Simulation summary

formula, space group, functional, K_0 [GPa]
Fe2AlGe, I4/mmm, PET-OMat-S (machine-learned potential), 177
Sc2SeTe2, R-3m, rVV10, 34